First-principles data

MgN4ScTa2 (P2/m) by r²SCAN -> DOS at the Fermi level (SOC included) 0.33 per eV per atom, cohesive energy including spin-orbit coupling 6.48 eV per atom